First-principles data

Compound	Symmetry	System	Functional	Remark	Result	experimental value
KWO3	P63/mmc	(10-10) surface	r2SCAN	-	surface energy 0.63 J/m2	-
orthorhombic CuSr2O3	Immm	O 1s	HSE06	-	binding energy from the valence band top 526.69 eV	-
tetragonal RuNdAsO	P4/nmm	-	HSE06	-	undoped Seebeck coefficient (a, 300 K) 1 μV/K; undoped Seebeck coefficient (a, 600 K) 3 μV/K; undoped Seebeck coefficient (a, 900 K) 5 μV/K; undoped Seebeck coefficient (c, 300 K) -9 μV/K; undoped Seebeck coefficient (c, 600 K) -5 μV/K; undoped Seebeck coefficient (c, 900 K) 10 μV/K	-
La3Ni2Sn3	Cmcm	-	r2SCAN	-	resistivity times mean free path along worst axis 49.7 ×10⁻¹⁶ Ω m²	-
malayaite (SnCaSiO5)	-	-	HSE06	-	electronic permittivity 3.10; refractive index 1.76; birefringence 0.045; reflectance below the gap 0.076; electronic polarisability 9.65 Å³ per formula unit	refractive index = 1.784 (malayaite, at 589 nm, single value given for biaxial mineral)
monoclinic PtHf2As	P21/m	-	r2SCAN	-	nearest neighbours (Pt–As) 2.63 Å; nearest neighbours (Hf–Pt) 2.68 Å; nearest neighbours (Hf–As) 2.69 Å	-
cubic TaTi3N	Pm-3m	-	vdW-DF-cx	without LO-TO splitting	top optical phonon 603 cm-1	-
barite-type BaSeO4	-	-	r2SCAN	-	electron Frohlich coupling 4.99; electron polaron binding 147 meV; electron polaron mass 2.2 m_e; mean longitudinal polar phonon 27 meV	-
triclinic Ga2MgTe2Se2	P1	-	r2SCAN+rVV10	-	rms displacement along one axis at 0 K (Mg) 0.062 Å; rms displacement along one axis at 0 K (Ga) 0.046 Å; rms displacement along one axis at 0 K (Te) 0.041 Å; rms displacement along one axis at 0 K (Se) 0.046 Å	-
tetragonal AgBa2S2I2	I4/mmm	-	r2SCAN+rVV10	-	reflectance (450 nm) 10 %; reflectance (550 nm) 11 %; reflectance (633 nm) 21 %; reflectance (650 nm) 23 %	-
monoclinic MoHgO4	C2/c	Mo_Hg^0 center, 24-atom host supercell	AK13	doubtful: the moment doesn't fit the electron count, so bands are partly filled on this k-mesh	calculated widest gap near the Fermi level 0.980 eV; calculated gap between filled and empty levels 0.000 eV	-
cubic Co7Mn	Fm-3m	(110) plane strained biaxially by +1%	OFR2	-	density of states within about 0.2 eV of the Fermi level 0.992 states/eV per atom; spin polarisation near the Fermi level -38.56 %; largest spin moment on one atom 2.910 μB	-
Hf4P	Pm-3m	-	PBEsol	-	volume 22.0 Å³/atom	-
monoclinic C2H7FeO8P	P21/c	-	r2SCAN+U+rVV10	-	shear modulus 24.4 GPa; Young's modulus 62.5 GPa; Poisson ratio 0.28; density 2.56 g/cm³; hydrostatic bulk modulus 43.8 GPa; universal anisotropy index 0.75	-
tetragonal Al2RhNi	P4/mmm	-	r2SCAN	-	electrons per atom (filled shells, Ni 3d) 9.0; band centre from the Fermi level (filled shells, Ni 3d) -2.45 eV; electrons per atom (filled shells, Rh 4d) 8.5; band centre from the Fermi level (filled shells, Rh 4d) -3.46 eV; electrons per atom (filled shells, Al 3p) 2.2; band centre from the Fermi level (filled shells, Al 3p) -4.64 eV	-
hexagonal AlBaGe	P-6m2	-	r2SCAN	-	interband ε2 (0.5 eV) 0.03; interband ε2 (0.75 eV) 2.3; interband ε2 (1 eV) 15; interband ε2 (1.25 eV) 8.9; interband ε2 (1.5 eV) 5.5; interband ε2 (2 eV) 14	-